Formula	Symmetry	System	Theory	Result
(001)-oriented GdFeO3-type barium zirconium sulfide surface	-	outermost layer 2 S, subsurface S	r²SCAN+rVV10	shift of the outer S atoms toward the vacuum, relative to the slab midplane -0.11 angstrom
(001)-oriented PRuSe surface	P2_1/c	outermost layer P, subsurface Se	r²SCAN	shift of the outer P atoms toward the vacuum, relative to the slab midplane -0.41 angstrom
(101)-oriented chalcopyrite zinc germanium nitride surface	-	outermost layer a half-occupied layer of N, subsurface Zn	r²SCAN	shift of the outer N atoms toward the vacuum, relative to the slab midplane -0.08 angstrom
vanadium sulfide V2S	P4/nmm	(001) surface, outermost layer S, subsurface V	r²SCAN+rVV10	shift of the outer S atoms toward the vacuum, relative to the slab midplane 0.02 angstrom
TiCr2AlC2	P63/mmc	(10-10) surface, ending in 0.5 Al (out of TiAl) over Cr (out of CrC), C (out of CrC), TiAl0.5 (out of TiAl) and CrC	r²SCAN	shift of the outer Al atoms toward the vacuum, relative to the slab midplane -0.29 angstrom
(10-10)-oriented CuHo3S7Si surface	P6_3	outermost layer S, subsurface S and Ho	r²SCAN	shift of the outer S atoms toward the vacuum, relative to the slab midplane -0.01 angstrom
yttrium ruthenium silicide YRu2Si2	I4/mmm	(103) surface, outermost layer Ru, subsurface Si	r²SCAN	shift of the outer Ru atoms toward the vacuum, relative to the slab midplane -0.09 angstrom
(100)-oriented intermetallic SmAuAl surface	Pnma	outermost layer Sm, subsurface Al	r²SCAN	shift of the outer Sm atoms toward the vacuum, relative to the slab midplane -0.30 angstrom
magnesium beryllium selenide MgBe2Se3	Cc	(010) surface, outermost layer MgBeSe, subsurface Se	r²SCAN	shift of the outer Mg atoms toward the vacuum, relative to the slab midplane -0.35 angstrom; shift of the outer Be atoms toward the vacuum, relative to the slab midplane -0.49 angstrom; shift of the outer Se atoms toward the vacuum, relative to the slab midplane 0.07 angstrom
(10-10)-oriented GeP2Ru3Sc3 surface	P-62m	outermost layer Sc, subsurface P	r²SCAN	shift of the outer Sc atoms toward the vacuum, relative to the slab midplane -0.15 angstrom
(10-10)-oriented intermetallic Ho2In surface	P6_3/mmc	outermost layer a half-occupied layer of Ho, subsurface HoIn	r²SCAN	shift of the outer Ho atoms toward the vacuum, relative to the slab midplane -0.40 angstrom
(100)-oriented stibnite antimony sulfide surface	-	outermost layer S, subsurface Sb	r²SCAN+rVV10	shift of the outer S atoms toward the vacuum, relative to the slab midplane 0.02 angstrom
(110)-oriented NaEu(C2O4)(SO3)·3H2O surface	P-1	outermost layer O (out of OH2), subsurface H, OS, O, 2 H (out of OH2) and H	r²SCAN+rVV10	shift of the outer O atoms toward the vacuum, relative to the slab midplane 0.23 angstrom
Ag2CdSnS4	Pc	(010) surface, ending in AgCdS2 over SnS	r²SCAN+rVV10	shift of the outer Cd atoms toward the vacuum, relative to the slab midplane -0.70 angstrom; shift of the outer Ag atoms toward the vacuum, relative to the slab midplane -0.65 angstrom
(001)-oriented Ag2BaGeS4 surface	I-42m	outermost layer a half-occupied layer of Ag, subsurface 2 S	r²SCAN	shift of the outer Ag atoms toward the vacuum, relative to the slab midplane -0.82 angstrom
gold indium selenide AuInSe2	I-42m	(105) surface, outermost layer Se, subsurface Au and In	r²SCAN+rVV10	shift of the outer Se atoms toward the vacuum, relative to the slab midplane -0.07 angstrom
(010)-oriented beta-platinum(IV) oxide surface	Pnnm	outermost layer O, subsurface Pt	r²SCAN	shift of the outer O atoms toward the vacuum, relative to the slab midplane 0.29 angstrom
calcium gallium niobium oxide Ca4GaNbO8	P2_1/c	(001) surface, outermost layer O, subsurface O and CaO	r²SCAN	shift of the outer O atoms toward the vacuum, relative to the slab midplane -0.06 angstrom
strontium iridium carbide Sr3Ir2C	C2/c	(101) surface, outermost layer Sr, subsurface Ir	r²SCAN	shift of the outer Sr atoms toward the vacuum, relative to the slab midplane -0.96 angstrom
(0001)-oriented intermetallic DyOs2 surface	P6_3/mmc	outermost layer a half-occupied layer of Os, subsurface Dy	r²SCAN	shift of the outer Os atoms toward the vacuum, relative to the slab midplane -0.42 angstrom
(11-1)-oriented fergusonite yttrium tantalate surface	C2/c	outermost layer O, subsurface Y	r²SCAN	shift of the outer O atoms toward the vacuum, relative to the slab midplane -0.03 angstrom
Zr5Si3N	P63/mcm	(10-10) surface, ending in Si over Zr	r²SCAN	shift of the outer Si atoms toward the vacuum, relative to the slab midplane -0.05 angstrom
dysprosium indium sulfide Dy3InS6	Pnnm	(100) surface, outermost layer S, subsurface a half-occupied layer of Dy, DyS and 2 S	r²SCAN	shift of the outer S atoms toward the vacuum, relative to the slab midplane -0.06 angstrom
barium squarate (BaC4O4)	I4/mcm	(112) surface, outermost layer O, subsurface CO2	r²SCAN	shift of the outer O atoms toward the vacuum, relative to the slab midplane 0.01 angstrom